SnRuCoMn [Pmmm] | DFT-PBEsol (remark: another spin order may be lower) | total spin moment 4.04 μB per formula unit
Bi2BaO4 [C2/m] | DFT-HSE06 | total spin moment 0.00 μB per formula unit
CuMgBa4Ge4O14 [P-4] | vdW-DF2 (remark: another spin order may be lower) | total spin moment 1.00 μB per formula unit
Zr3Sr4O10 [I4/mmm] | DFT-r2SCAN | total spin moment 0.00 μB per formula unit
Pd5NiP [P4/mmm] | DFT-r2SCAN | total spin moment 0.00 μB per formula unit
MoCoCl5 [Cmme] | r²SCAN+U+rVV10 | total spin moment 0.00 μB per formula unit
VSeI [P-3m1] | r²SCAN+rVV10 | total spin moment 0.00 μB per formula unit
Ni6Mn [C2/m] | DFT-PBEsol (remark: another spin order may be lower) | total spin moment 6.11 μB per formula unit